Calculations on corundum-type Mg4Ta2O9 [P-3c1] (gap: G0W0) with the Bethe-Salpeter equation (on r2SCAN's bands) yield a BSE binding energy of the lowest singlet exciton of 1.221 eV, an E(first non-dark singlet) − E(S_1) of 24 meV and an exciton singlet–triplet splitting of 149.6 meV.
With DFT-PBE, we obtain for Ag3Ba2Ge5 [P-4m2, No. 115] (compare: unasked) a bandgap (GGA-PBE) of 0.00 eV.
Calculations on LiGe2P2 [R-3m, No. 166] with r2SCAN+rVV10 yield an enthalpy of formation of -0.24 eV/atom.
Calculations on PdCuK2Cl6 [P2_1/m, No. 11] with r2SCAN+rVV10 yield a calculated E_g (direct) of 0.64 eV.